Compound & Space group & System & Functional & Result \\
\hline
Fe$_{2}$PdPt$_{3}$ & Fddd, #70 & - & DFT (r2SCAN) & elastic constant (C44) 93.4 GPa; elastic constant (C55) 46.2 GPa; elastic constant (C66) 97.3 GPa \\
wurtzite AlN & P63mc & B on Al's site next to Zr on Al's site & DFT (r2SCAN) & lowest energy found relative to the nearest pair (charge +1, 4.37 Å apart) 0.14 eV \\
cadmium telluromolybdate (CdMoTeO$_{6}$) & P$\bar{4}$2$_{1}$m, #113 & - & r2SCAN+rVV10 & field gradient Vzz (Cd) 2.07 ×10²¹ V/m²; field gradient's asymmetry (Cd) 0.00; field gradient Vzz (Mo) -9.79 ×10²¹ V/m²; field gradient's asymmetry (Mo) 0.61; quadrupole coupling size (Mo) 5.21 MHz; highest NQR line (Mo) 1.47 MHz \\
MgYPd$_{2}$ & P4/mmm, #123 & - & PET-OMat-S (machine-learned potential) & elastic constant C44 33.85 GPa; Poisson's ratio (Hill average) 0.348; longitudinal speed of sound in a polycrystal 4.165 km/s; transverse speed of sound in a polycrystal 2.011 km/s; elastic Debye temperature 251.6 K \\